Simulation summary

1. Y2Tc3Os [P63/mmc]: DFT (r2SCAN) total spin moment 0.00 μB/formula unit
2. Gd4LuSc3O12 [P-1]: DFT (r2SCAN) (remark: the magnetic order is undecided) magnetic moment 0.00 μB per formula unit